Calculated properties

[r2SCAN+rVV10] monoclinic C10H14O4 in C2: hole effective mass perpendicular to the bc plane = 3.6 m_e, m_h* (∥ b) = 12 m_e, effective mass of holes in the c direction = 23 m_e
[r2SCAN+rVV10] rhombohedral CdIn6Cl8 (cadmium indium chloride) in R-3: effective mass of holes in the a–b plane = 1.5 m_e, effective mass of holes in the c direction = 3.2 m_e